DFT results

[DD-RSH-CAM] LaSb3Te6 [P2_1/m], Sn_{Sb}, crystallographic site 2e, x/a = 0.61, y/b = 0.25, z/c = 0.14: ε(0/-1) − E_v = 0.00 eV, E_c − ε(0/-1) = 0.75 eV
[DD-RSH-CAM] CdGa4As4Se [R3m], V_{As}, site 3a: 0 0 0.05 (remark: further charges may be stable): ε(+3/+1) − E_v = 0.26 eV, E_c − ε(+3/+1) = 1.03 eV, ε(+1/0) − E_v = 1.01 eV, E_c − ε(+1/0) = 0.28 eV, ε(0/-1) − E_v = 1.05 eV, E_c − ε(0/-1) = 0.25 eV
[r2SCAN with HSE06 band edges] RbZn4(BO3)3 [P2/c], N_{O}, Wyckoff site 4g, x = 0.27, y = 0.3, z = 0.04: ε(+1/0) − E_v = 0.78 eV, E_c − ε(+1/0) = 3.98 eV, ε(0/-1) − E_v = 2.26 eV, E_c − ε(0/-1) = 2.51 eV
[DD-RSH-CAM] zinc-blende ZnS, H_{S}: ε(+1/-1) − E_v = 3.06 eV, E_c − ε(+1/-1) = 1.02 eV